{"compound": "CsKAs2P", "space_group": "Fmmm", "method": "r2SCAN+rVV10", "electric field gradient (EFG) Vzz at phosphorus nuclei [×10²¹ V/m²]": -7.24, "asymmetry parameter of the electric field gradient at P": 0.90}